First-principles data

Formula  Symmetry  Functional  Result
MgCd4Se2Te3  R3m, #160  AM05  unit cell volume (hexagonal axes) 960.5 Å³; number of formula units Z 3
Al2Te3  I4_1md, #109  DFT (PBEsol)  cell volume (Z = 4) 691.8 Å³; volume per atom 34.59 Å³
ZrVNi2Ge4  P4mm  BEEF-vdW  unit cell volume 122.3 Å³; number of atoms in the cell 8
InVCSn  P3m1, #156  DFT (PBE)  volume of the unit cell 80.61 Å³; number of atoms in the cell 4; volume per atom 20.15 Å³
In2Ga2AsSbP2  Pm, #6  r2SCAN meta-GGA  cell volume V (8 atoms) 204.9 Å³
Bi3AmRu4O14  R-3m, #166  r2SCAN meta-GGA  unit cell volume (hexagonal axes, 66 atoms) 825.7 Å³; volume per atom 12.51 Å³
α-cristobalite GeO2  P41212  r2SCAN meta-GGA  unit cell volume (Z = 4) 176.6 Å³
Ca6Pd3RhO12  P-1, #2  r2SCAN meta-GGA  unit cell volume (22 atoms) 276.5 Å³
TaFe2  P63/mmc  HSE06+D3  volume of the conventional unit cell 163.3 Å³; number of atoms in the cell 12
NbSnS3Se  Cm, #8  rVV10  volume of the unit cell 573.9 Å³; number of atoms in the cell 24; volume per atom 23.91 Å³
LiSClO3  P1, #1  r2SCAN meta-GGA  unit cell volume (Z = 1) 115.1 Å³
C7H5ClN2O  P21/c  r2SCAN+rVV10  unit cell volume 654.7 Å³; number of atoms in the cell 64; volume per atom 10.23 Å³
La2ThO4Te  P4/nmm  r2SCAN meta-GGA  conventional cell volume (Z = 2) 309.6 Å³
CsAgF3  I4/mcm, #140  r2SCAN meta-GGA  unit cell volume 349.9 Å³; number of atoms in the cell 20
TaNbVW9  Imm2  r2SCAN meta-GGA  volume of the conventional unit cell (24 atoms) 383.0 Å³; volume per atom 15.96 Å³
Sn3Si  I-42d, #122  AM05  unit cell volume 390.6 Å³; number of atoms in the cell 16
Ti2GaSb3  P-4m2, #115  OFR2  unit cell volume 119.5 Å³; number of atoms in the cell 6
BaRuPtO6  P-31c  MACE-MPA-0 (machine-learned potential)  conventional cell volume (18 atoms) 286.5 Å³; volume per atom 15.92 Å³
Cd3S2Te  C2/c, #15  PET-OMAD-S+D3(BJ) (machine-learned potential)  volume of the conventional unit cell 511.6 Å³; number of atoms in the cell 24
AuAlO2  P3m1, #156  DFT (PBEsol)  unit-cell volume (Z = 1) 51.14 Å³; volume per atom 12.78 Å³
Li2SrIr3  P6/mmm, #191  r2SCAN meta-GGA  unit cell volume 101.9 Å³; number of formula units Z 1; volume per atom 16.98 Å³
LaAuSn  F-43m, #216  r2SCAN meta-GGA  unit cell volume (12 atoms) 338.3 Å³
Al6N5As  P31m, #157  DFT (PBEsol)  unit cell volume 143.2 Å³; number of formula units Z 1; volume per atom 11.94 Å³
Hf2WVO8  Cmmm, #65  DFT (PBEsol)  cell volume V 280.7 Å³; number of atoms in the cell 24; volume per atom 11.70 Å³
AuZnAs  F-43m  PET-OMat-S (machine-learned potential)  cell volume V 241.7 Å³; number of formula units Z 4
ScAlSb2  P4/mmm, #123  DFT (PBEsol)  unit cell volume 96.93 Å³; number of atoms in the cell 4
Nb4O5I8  C2, #5  HSE06+D3  cell volume V (Z = 2) 879.6 Å³
SnGeSi18  Cm  MACE-MPA-0 (machine-learned potential)  volume of the unit cell (40 atoms) 850.5 Å³
K2LiSb  F-43m, #216  DFT (PBEsol)  unit-cell volume 471.2 Å³; number of atoms in the cell 16
CuAl3  P-3m1, #164  revTPSS  unit cell volume (4 atoms) 58.74 Å³
Nb2IrPd  P4/mmm  DFT (PBEsol)  unit cell volume 62.72 Å³; number of atoms in the cell 4
GeSb4Te4  P-3m1, #164  DFT (PBE)  cell volume V 286.3 Å³; number of atoms in the cell 9